Calculated properties

Calculations on a Be–S defect pair (Be_B–S_N) in boron nitride [F-43m, No. 216] with r2SCAN yield a lowest energy found relative to the nearest pair (charge 0, 2.99 Å apart) of -0.01 eV.